{"formula": "cubic BaO3Ti", "sg": "No. 221", "xc": "DFT-PBE", "volume of the conventional unit cell (5 atoms) [Å³]": 65.42, "volume per atom [Å³]": 13.08}
{"formula": "monoclinic Ga2S2Se", "sg": "No. 12", "xc": "rev-vdW-DF2", "volume of the conventional unit cell [Å³]": 198.6, "number of formula units Z": 2}